Computed values

According to HSE06, Ga$_{2}$TiO$_{5}$ (space group Cmcm) has a calculated band gap of 4.7 eV.
According to HSE06, Na$_{3}$Ti$_{2}$O$_{2}$(PO$_{4}$)$_{2}$F (space group Fmm2) has a calculated band gap of 5.3 eV.
At the r2SCAN+rVV10 level, AgPuSe$_{2}$ (space group P$\bar{4}$2$_{1}$m) shows a calculated band gap of 0.5 eV.
According to HSE06, a two-dimensional crystal of CaTlSCl has a calculated band gap of 3.7 eV.